Within DFT (LDA), PbGa2Te4 (space group Cccm) is found to have a volume of the conventional unit cell of 840.9 Å³, a number of atoms in the cell of 28 and a volume per atom of 30.03 Å³. PtLaGe3 (space group #107) was studied in DFT (r2SCAN), where its unit-cell volume equals 203.1 Å³ and its number of atoms in the cell equals 10. Within DFT (r2SCAN), Ba2AuP2O8 (space group #12) is found to have a volume of the unit cell (26 atoms) of 435.2 Å³ and a volume per atom of 16.74 Å³. D022 Pd3Nb (space group #139) was studied in DFT (PBE), where its volume of the unit cell (8 atoms) equals 124.6 Å³. ordered HgS0.75Se0.25 (space group #25) was studied in hybrid DFT (HSE06), where its unit-cell volume equals 214.2 Å³ and its number of atoms in the cell equals 8. GaIn2As3 (space group #44) was studied in revPBE, where its conventional cell volume equals 343.2 Å³, its number of atoms in the cell equals 12 and its volume per atom equals 28.60 Å³. Within SevenNet-0 (machine-learned potential), Ni5Ru (space group #38) is found to have a unit cell volume (12 atoms) of 136.9 Å³. Within PET-OMAD-S (machine-learned potential), B1 lanthanum monotelluride is found to have a unit cell volume of 260.9 Å³ and a number of formula units Z of 4. Na3GaGeO5 (space group Pna21) was studied in DFT (r2SCAN), where its unit-cell volume equals 540.8 Å³ and its number of formula units Z equals 4. Within PET-MAD-S 1.6 (machine-learned potential), Hg3Cd4S6Se (space group #160) is found to have a volume of the conventional unit cell (hexagonal axes) of 1100 Å³ and a number of formula units Z of 3. PbNiFe2 (space group #216) was studied in r2SCAN-L, where its unit cell volume equals 230.3 Å³ and its number of formula units Z equals 4. Within SevenNet-l3i5 (machine-learned potential), Cd7S4TeSe2 (space group #8) is found to have a unit cell volume (28 atoms) of 798.6 Å³. Within DFT (r2SCAN), Ru3Mo (space group #194) is found to have a unit cell volume of 111.8 Å³ and a number of formula units Z of 2. Ni2RhTe6 (space group #162) was studied in PET-OMat-S (machine-learned potential), where its cell volume V equals 214.4 Å³, its number of formula units Z equals 1 and its volume per atom equals 23.83 Å³. B6N5P (space group #8) was studied in rev-vdW-DF2, where its unit-cell volume (Z = 2) equals 260.1 Å³ and its volume per atom equals 10.84 Å³. Ni4Ta5Si4 (space group #87) was studied in DFT (PBE), where its volume of the conventional unit cell (26 atoms) equals 363.0 Å³ and its volume per atom equals 13.96 Å³. chromium monosilicide (space group #129) was studied in DFT (r2SCAN), where its unit cell volume equals 46.24 Å³, its number of atoms in the cell equals 4 and its volume per atom equals 11.56 Å³. Within r2SCAN+rVV10, Pd2LaGeSb (space group #129) is found to have a cell volume V of 208.3 Å³ and a number of formula units Z of 2. Within DFT (r2SCAN), Pd3La3Ge (space group #44) is found to have a unit cell volume of 347.3 Å³ and a number of formula units Z of 2. Within DFT (r2SCAN), ZrNiB2 (space group Pnma) is found to have a volume of the unit cell of 166.9 Å³ and a number of atoms in the cell of 16. NiCoGeSi (space group #31) was studied in DFT (PBE), where its unit-cell volume (Z = 2) equals 102.2 Å³. Within DFT (PBEsol), NbTa4HfC6 (space group #156) is found to have a cell volume (12 atoms) of 133.7 Å³. In4LaBa (space group #191) was studied in DFT (PBEsol), where its cell volume V (6 atoms) equals 179.4 Å³ and its volume per atom equals 29.91 Å³. Within hybrid DFT (HSE06), Ca2CoFeO6 (space group P-1) is found to have a cell volume (Z = 1) of 105.2 Å³ and a volume per atom of 10.52 Å³. Within DFT (r2SCAN), AgNiBa4O8 (space group #65) is found to have a cell volume (Z = 2) of 430.5 Å³. Within DFT (PBE), Lu2MgGeO6 (space group P21/c) is found to have a unit cell volume (20 atoms) of 220.2 Å³ and a volume per atom of 11.01 Å³. Sn3CdZn2Sr3Ba3 (space group #44) was studied in DFT (r2SCAN), where its cell volume equals 830.9 Å³, its number of atoms in the cell equals 24 and its volume per atom equals 34.62 Å³. Within r2SCAN+U+rVV10, Co2Sb2O5 (space group #15) is found to have a unit-cell volume (36 atoms) of 476.6 Å³. Within DFT (PBEsol), Ge2Bi2SeTe4 (space group #8) is found to have a volume of the unit cell of 546.7 Å³ and a number of atoms in the cell of 18. L12 Pt3Zn (space group Pm-3m) was studied in DFT (r2SCAN), where its volume of the conventional unit cell equals 59.29 Å³ and its number of atoms in the cell equals 4. Within r2SCAN+rVV10, ordered Rb0.5K1.5S3 (space group #8) is found to have a volume of the unit cell (20 atoms) of 541.0 Å³. Within DFT (PBEsol), rutile niobium dioxide is found to have a volume of the unit cell of 69.83 Å³ and a number of formula units Z of 2.